DFT results

r2SCAN+rVV10 run on Mg₂Sc₂O₅ (magnesium scandium oxide) (R3̄m) finished: unit cell volume (hexagonal axes, 54 atoms) = 590.8 Å³, volume per atom = 10.94 Å³
PBEsol run on LaSbS (P4/nmm) finished: unit-cell volume (6 atoms) = 152.9 Å³